Computed values

HISS run on Sr2AlNbO6 (Fm-3m, no. 225), biaxially strained by +0.75% in the (111) plane finished: calculated band gap = 5.36 eV